Formula	Space group	System	Method	Remark	Result
rhombohedral Nb3C2	R-3c, #167	neutral Nb_i, C-rich case, periodic cell with 40 atoms	r2SCAN meta-GGA	-	defect formation enthalpy ΔH_f 7.2 eV
amorphous Ge30Sb8Se35Te27	-	-	r2SCAN+rVV10	a learned potential made the glass	mass density 4.947 g/cm^3; modulus of elasticity 19.977 GPa; mean coordination 2.697; mean bond length ⟨d⟩ 2.555 Å; energy of formation from the elements -0.083 eV atom⁻¹
Sc2SbSe	Pmmn	(101) surface, ending in SbSe over 2 Sc	r2SCAN meta-GGA	-	WF 4.2 eV
monoclinic V3S4 (trivanadium tetrasulfide)	C2/m, #12	-	r2SCAN meta-GGA	-	elastic stiffness constant C11 165 GPa; elastic stiffness constant C12 38.3 GPa; elastic stiffness constant C13 49.9 GPa; elastic stiffness constant C22 151 GPa; elastic stiffness constant C23 47.4 GPa; elastic stiffness constant C33 181 GPa
tetragonal Ba2Ca2Bi2Se	I4/mmm, #139	n-type carriers	HSE06 + SOC	-	thermopower at 300 K for a doping level of 1e+18 cm⁻³ -333 μV/K; thermopower at 300 K for a doping level of 1e+19 cm⁻³ -154 μV/K; thermopower at 300 K for a doping level of 1e+20 cm⁻³ -54 μV/K
tetragonal ordered LaNi2Sn1.5Ge0.5	P-4m2, #115	-	r2SCAN meta-GGA	-	ρ 7.99 g/cm^3
tetragonal CuHg2AlSe4	I-4, #82	-	r2SCAN+rVV10	-	volume per atom 25 Å³/atom
tetragonal YNpGe2O8	I-4m2, #119	-	r2SCAN shifted to the HSE06 gap	-	computed blueshift of the absorption onset from the bandgap 0.24 eV; photon energy at which the direct absorption coefficient reaches 10 μm⁻¹ 3.87 eV; α at 589 nm (direct transitions only) 0.00 per μm; photovoltaic efficiency limit of a 0.5 μm film from direct optical transitions 8.2 %
rhombohedral UOSeI	R3m, #160	-	r2SCAN+rVV10 shifted to the HSE06 gap	-	computed blueshift of the absorption onset from the bandgap 0.54 eV; photon energy at which the direct absorption coefficient reaches 10 μm⁻¹ 1.56 eV; α at 589 nm (direct transitions only) 30 per μm; photovoltaic efficiency limit of a 0.5 μm film from direct optical transitions 14.7 %
orthorhombic Sr2ZnSe3	Pnma, #62	-	r2SCAN+rVV10 shifted to the HSE06 gap	-	photon energy at which the direct absorption coefficient reaches 1 μm⁻¹ 2.97 eV; computed blueshift of the absorption onset from the bandgap 0.08 eV; photon energy at which the direct absorption coefficient reaches 10 μm⁻¹ 3.66 eV; α at 589 nm (direct transitions only) 0.00 per μm; photovoltaic efficiency limit of a 0.5 μm film from direct optical transitions 4.8 %
Zr3Ag4Zn2	Cccm	-	r2SCAN meta-GGA	-	width of the photon-energy range with hyperbolic dispersion 0.00 eV; average interband contribution to Im(ε) in the 800–2500 nm range 38
hP16-tungsten triboride	P63/mmc, #194	-	r2SCAN meta-GGA	-	average QTAIM atomic volume of W 11.9 Å3; average QTAIM atomic volume of B 8.2 Å3